DFT-r2SCAN gives pyroxene-type BiGaO3 (evaluated at temperature T = 300 K) a lattice thermal conductivity (a) of 4.0 W/(m K), a lattice thermal conductivity (b) of 3.1 W/(m K) and a lattice thermal conductivity (c) of 1.9 W/(m K).

r2SCAN+rVV10 predicts that Sr2Hf3S8 [C2/m] (at 300 K) has a lattice thermal conductivity of 3.5 W/(m K), an isotopically pure lattice thermal conductivity of 3.6 W/(m K), a lattice thermal conductivity in 100 nm grains of 2.1 W/(m K), a lattice thermal diffusivity of 2.3 mm²/s, an isochoric heat capacity of 1.51 MJ/(m³ K) and a heat capacity weighted anharmonic linewidth percent of frequency of 2.0.

DFT-r2SCAN gives SnIrS [#14] (evaluated at temperature T = 600 K) a lattice thermal conductivity (a) of 4.4 W/(m K), a lattice thermal conductivity (b) of 5.3 W/(m K) and a lattice thermal conductivity (c) of 4.8 W/(m K).

DFT-r2SCAN gives ScTiSbO6 [#163] (evaluated at temperature T = 300 K) a lattice thermal conductivity of 7.3 W/(m K), an isotopically pure lattice thermal conductivity of 7.3 W/(m K), a lattice thermal conductivity in 100 nm grains of 4.8 W/(m K), a lattice thermal diffusivity of 2.7 mm²/s, an isochoric heat capacity of 2.68 MJ/(m³ K) and a heat capacity weighted anharmonic linewidth percent of frequency of 2.0.

r2SCAN+rVV10 predicts that CdSbP [C2] (at 300 K) has a lattice thermal conductivity (a) of 3.3 W/(m K), a lattice thermal conductivity (b) of 2.2 W/(m K) and a lattice thermal conductivity (c) of 2.5 W/(m K).

r2SCAN+U predicts that MnTa2O6 [#60] (evaluated at temperature T = 300 K) has a lattice thermal conductivity (a) of 4.2 W/(m K), a lattice thermal conductivity (b) of 4.8 W/(m K) and a lattice thermal conductivity (c) of 7.6 W/(m K).

DFT-r2SCAN predicts that Sr4MgSi2N6 [#70] (evaluated at temperature T = 300 K) has a lattice thermal conductivity (a) of 6.2 W/(m K), a lattice thermal conductivity (b) of 2.6 W/(m K) and a lattice thermal conductivity (c) of 2.9 W/(m K).

r2SCAN+U predicts that V3OF5 [#12] (evaluated at temperature T = 600 K) has a lattice thermal conductivity (a) of 5.1 W/(m K), a lattice thermal conductivity (b) of 4.0 W/(m K) and a lattice thermal conductivity (c) of 4.2 W/(m K).

r2SCAN+U predicts that trirutile-type NiSb2O6 (evaluated at temperature T = 300 K) has a lattice thermal conductivity (a) of 28 W/(m K), a lattice thermal conductivity (b) of 28 W/(m K) and a lattice thermal conductivity (c) of 34 W/(m K).

DFT-r2SCAN predicts that Rb4CuSi2O7 [#2] (evaluated at temperature T = 300 K) has a lattice thermal conductivity (b) of 0.88 W/(m K).

r2SCAN+U gives Mg2MnAsO6 [#1] (evaluated at temperature T = 600 K) a lattice thermal conductivity of 6.0 W/(m K), an isotopically pure lattice thermal conductivity of 6.0 W/(m K), a lattice thermal conductivity in 100 nm grains of 4.8 W/(m K), a lattice thermal diffusivity of 1.6 mm²/s, an isochoric heat capacity of 3.86 MJ/(m³ K) and a heat capacity weighted anharmonic linewidth percent of frequency of 3.0.

DFT-r2SCAN predicts that SrEr2S4 [#62] (evaluated at temperature T = 600 K) has a lattice thermal conductivity (a) of 0.88 W/(m K), a lattice thermal conductivity (b) of 2.0 W/(m K) and a lattice thermal conductivity (c) of 1.1 W/(m K).

r2SCAN+rVV10 gives CrPS4 [#2] (evaluated at temperature T = 600 K) a lattice thermal conductivity of 3.4 W/(m K), an isotopically pure lattice thermal conductivity of 3.4 W/(m K), a lattice thermal conductivity in 100 nm grains of 2.7 W/(m K), a lattice thermal diffusivity of 1.9 mm²/s, an isochoric heat capacity of 1.81 MJ/(m³ K) and a heat capacity weighted anharmonic linewidth percent of frequency of 2.1.

DFT-r2SCAN gives Zr2O(PO4)2 [#64] (evaluated at temperature T = 300 K) a lattice thermal conductivity (a) of 6.4 W/(m K), a lattice thermal conductivity (b) of 5.1 W/(m K) and a lattice thermal conductivity (c) of 5.2 W/(m K). When it is measured, the thermal conductivity is 4.01 W/(m K) (β, ceramic, 298 K, about 96% dense).

DFT-r2SCAN gives K2MgH4 [I4/mmm] (at 300 K) a lattice thermal conductivity (a) of 11 W/(m K), a lattice thermal conductivity (b) of 11 W/(m K) and a lattice thermal conductivity (c) of 5.1 W/(m K).

DFT-r2SCAN predicts that CmCl3 [#176] (evaluated at temperature T = 300 K) has a lattice thermal conductivity (a) of 1.6 W/(m K), a lattice thermal conductivity (b) of 1.6 W/(m K) and a lattice thermal conductivity (c) of 2.8 W/(m K).

r2SCAN+U gives Ag2CuFeO4 [#10] (evaluated at temperature T = 300 K) a lattice thermal conductivity of 23 W/(m K), an isotopically pure lattice thermal conductivity of 23 W/(m K), a lattice thermal conductivity in 100 nm grains of 13 W/(m K), a lattice thermal diffusivity of 8.3 mm²/s, an isochoric heat capacity of 2.78 MJ/(m³ K) and a heat capacity weighted anharmonic linewidth percent of frequency of 1.2.

r2SCAN+rVV10 gives SiAsS [#2] (evaluated at temperature T = 600 K) a lattice thermal conductivity of 4.3 W/(m K), an isotopically pure lattice thermal conductivity of 4.3 W/(m K), a lattice thermal conductivity in 100 nm grains of 3.0 W/(m K), a lattice thermal diffusivity of 2.5 mm²/s, an isochoric heat capacity of 1.71 MJ/(m³ K) and a heat capacity weighted anharmonic linewidth percent of frequency of 2.3.

DFT-r2SCAN gives arsenopyrite-type RhP2 [#14] (evaluated at temperature T = 300 K) a lattice thermal conductivity of 44 W/(m K), an isotopically pure lattice thermal conductivity of 44 W/(m K), a lattice thermal conductivity in 100 nm grains of 18 W/(m K), a lattice thermal diffusivity of 19 mm²/s, an isochoric heat capacity of 2.28 MJ/(m³ K) and a heat capacity weighted anharmonic linewidth percent of frequency of 0.26.

DFT-r2SCAN gives La3BiO3 [#12] (evaluated at temperature T = 600 K) a lattice thermal conductivity of 1.2 W/(m K), an isotopically pure lattice thermal conductivity of 1.2 W/(m K), a lattice thermal conductivity in 100 nm grains of 1.0 W/(m K), a lattice thermal diffusivity of 0.69 mm²/s, an isochoric heat capacity of 1.79 MJ/(m³ K) and a heat capacity weighted anharmonic linewidth percent of frequency of 7.9.

DFT-r2SCAN predicts that SrAl2S4 [#66] (evaluated at temperature T = 300 K) has a lattice thermal conductivity (a) of 8.2 W/(m K), a lattice thermal conductivity (b) of 2.4 W/(m K) and a lattice thermal conductivity (c) of 2.3 W/(m K).

DFT-r2SCAN predicts that delta-Pd2Al3 (evaluated at temperature T = 600 K) (remark: metallic, and in good metals electrons carry most of the heat; the lattice part leaves out scattering by electrons, so may be too high) has a lattice thermal conductivity (a) of 4.2 W/(m K), a lattice thermal conductivity (b) of 4.2 W/(m K) and a lattice thermal conductivity (c) of 4.5 W/(m K).

r2SCAN+rVV10 predicts that AgAuS2 [#12] (evaluated at temperature T = 300 K) has a lattice thermal conductivity (a) of 1.3 W/(m K), a lattice thermal conductivity (b) of 6.7 W/(m K) and a lattice thermal conductivity (c) of 3.6 W/(m K).

DFT-r2SCAN predicts that X2-Er2SiO5 (evaluated at temperature T = 600 K) has a lattice thermal conductivity (a) of 2.1 W/(m K), a lattice thermal conductivity (b) of 2.1 W/(m K) and a lattice thermal conductivity (c) of 2.1 W/(m K).

DFT-r2SCAN gives CdP4 [#14] (evaluated at temperature T = 300 K) a lattice thermal conductivity (a) of 0.83 W/(m K), a lattice thermal conductivity (b) of 1.5 W/(m K) and a lattice thermal conductivity (c) of 1.3 W/(m K).

DFT-r2SCAN gives tetragonal Ba2YTaO6 (evaluated at temperature T = 300 K) a lattice thermal conductivity (a) of 2.0 W/(m K), a lattice thermal conductivity (b) of 2.0 W/(m K) and a lattice thermal conductivity (c) of 2.1 W/(m K).

DFT-r2SCAN gives La2N2Se [#15] (evaluated at temperature T = 300 K) a lattice thermal conductivity of 3.2 W/(m K), an isotopically pure lattice thermal conductivity of 3.2 W/(m K), a lattice thermal conductivity in 100 nm grains of 2.4 W/(m K), a lattice thermal diffusivity of 1.8 mm²/s, an isochoric heat capacity of 1.76 MJ/(m³ K) and a heat capacity weighted anharmonic linewidth percent of frequency of 2.0.

r2SCAN+rVV10 predicts that Hg2GeSiAs4 [I-4] (at 600 K) has a lattice thermal conductivity (a) of 0.50 W/(m K), a lattice thermal conductivity (b) of 0.50 W/(m K) and a lattice thermal conductivity (c) of 0.45 W/(m K).

r2SCAN+rVV10 predicts that CrSb2S6 [C2/m] (at 600 K) (remark: metallic, and in good metals electrons carry most of the heat; the lattice part leaves out scattering by electrons, so may be too high) has a lattice thermal conductivity (a) of 2.4 W/(m K), a lattice thermal conductivity (b) of 5.0 W/(m K) and a lattice thermal conductivity (c) of 1.9 W/(m K).

DFT-r2SCAN predicts that LaPdSbO6 [#149] (evaluated at temperature T = 300 K) has a lattice thermal conductivity of 9.0 W/(m K), an isotopically pure lattice thermal conductivity of 9.0 W/(m K), a lattice thermal conductivity in 100 nm grains of 6.1 W/(m K), a lattice thermal diffusivity of 4.0 mm²/s, an isochoric heat capacity of 2.26 MJ/(m³ K) and a heat capacity weighted anharmonic linewidth percent of frequency of 0.84.

r2SCAN+rVV10 gives MnIn2SeS3 [#1] (evaluated at temperature T = 600 K) a lattice thermal conductivity (a) of 2.0 W/(m K), a lattice thermal conductivity (b) of 2.1 W/(m K) and a lattice thermal conductivity (c) of 2.8 W/(m K).

DFT-r2SCAN gives ordered Sr0.5Ca0.5Al2O4 [#44] (evaluated at temperature T = 600 K) a lattice thermal conductivity of 2.2 W/(m K), an isotopically pure lattice thermal conductivity of 2.2 W/(m K), a lattice thermal conductivity in 100 nm grains of 2.1 W/(m K), a lattice thermal diffusivity of 0.77 mm²/s, an isochoric heat capacity of 2.91 MJ/(m³ K) and a heat capacity weighted anharmonic linewidth percent of frequency of 5.0.